Computed values

[r2SCAN shifted to the HSE06 gap] Na2ZnSnO4 (space group P2/m): onset of direct absorption at 1 per μm = 4.48 eV, calculated onset above band gap = 1.09 eV, onset of direct absorption at 10 per μm = 5.03 eV, direct absorption at 589 nm = 0.00 per μm, efficiency of an ideal solar cell 0.5 μm thick by direct absorption = 0.1 %
[r2SCAN+rVV10 shifted to the HSE06 gap] Li2SrNpCl8 (space group P2/m): onset of direct absorption at 1 per μm = 4.04 eV, calculated onset above band gap = 0.63 eV, direct absorption at 589 nm = 0.00 per μm, efficiency of an ideal solar cell 0.5 μm thick by direct absorption = 0.3 %
[r2SCAN+rVV10 shifted to the HSE06 gap] GdKMgSe3 (space group Cmcm): onset of direct absorption at 1 per μm = 3.42 eV, calculated onset above band gap = 0.17 eV, onset of direct absorption at 10 per μm = 3.56 eV, direct absorption at 589 nm = 0.00 per μm, efficiency of an ideal solar cell 0.5 μm thick by direct absorption = 1.6 %
[r2SCAN+rVV10 shifted to the HSE06 gap] Cs2Mg(SCN)4·2H2O (space group C2/c): onset of direct absorption at 1 per μm = 5.15 eV, calculated onset above band gap = 0.04 eV, onset of direct absorption at 10 per μm = 5.55 eV, direct absorption at 589 nm = 0.00 per μm, efficiency of an ideal solar cell 0.5 μm thick by direct absorption = 0.0 %
[r2SCAN shifted to the HSE06 gap] GeO2 (space group Ima2): onset of direct absorption at 1 per μm = 6.20 eV, calculated onset above band gap = 0.55 eV, onset of direct absorption at 10 per μm = 6.53 eV, direct absorption at 589 nm = 0.00 per μm, efficiency of an ideal solar cell 0.5 μm thick by direct absorption = 0.0 %
[r2SCAN+rVV10 shifted to the HSE06 gap] Cl5GeRb (space group Imm2): onset of direct absorption at 1 per μm = 4.35 eV, calculated onset above band gap = 0.23 eV, onset of direct absorption at 10 per μm = 4.85 eV, direct absorption at 589 nm = 0.00 per μm, efficiency of an ideal solar cell 0.5 μm thick by direct absorption = 0.0 %
[r2SCAN shifted to the HSE06 gap] Li3Nd2HoS6 (space group C2/m) (remark: 4f levels left out): onset of direct absorption at 1 per μm = 3.59 eV, calculated onset above band gap = 0.88 eV, onset of direct absorption at 10 per μm = 3.69 eV, direct absorption at 589 nm = 0.00 per μm, efficiency of an ideal solar cell 0.5 μm thick by direct absorption = 0.8 %
[r2SCAN shifted to the HSE06 gap] BaF5Ga (space group C2/c): onset of direct absorption at 1 per μm = 8.71 eV, calculated onset above band gap = 0.47 eV, onset of direct absorption at 10 per μm = 9.24 eV, direct absorption at 589 nm = 0.00 per μm, efficiency of an ideal solar cell 0.5 μm thick by direct absorption = 0.0 %
[r2SCAN+U shifted to the HSE06 gap] Cl6Na2U (space group P42/mnm): onset of direct absorption at 1 per μm = 4.56 eV, calculated onset above band gap = 1.41 eV, onset of direct absorption at 10 per μm = 5.55 eV, direct absorption at 589 nm = 0.00 per μm, efficiency of an ideal solar cell 0.5 μm thick by direct absorption = 0.3 %
[r2SCAN shifted to the HSE06 gap] O6SrTeV (space group P312): onset of direct absorption at 1 per μm = 3.06 eV, calculated onset above band gap = 0.06 eV, onset of direct absorption at 10 per μm = 4.51 eV, direct absorption at 589 nm = 0.00 per μm, efficiency of an ideal solar cell 0.5 μm thick by direct absorption = 3.2 %
[r2SCAN+rVV10 shifted to the HSE06 gap] F12Sb2Sr (space group C2): onset of direct absorption at 1 per μm = 7.45 eV, calculated onset above band gap = 0.14 eV, onset of direct absorption at 10 per μm = 8.03 eV, direct absorption at 589 nm = 0.00 per μm, efficiency of an ideal solar cell 0.5 μm thick by direct absorption = 0.0 %
[r2SCAN+U shifted to the HSE06 gap] CrO6SmTe (space group P-31c) (remark: 4f levels left out): onset of direct absorption at 1 per μm = 4.76 eV, calculated onset above band gap = 0.28 eV, direct absorption at 589 nm = 0.00 per μm, efficiency of an ideal solar cell 0.5 μm thick by direct absorption = 0.0 %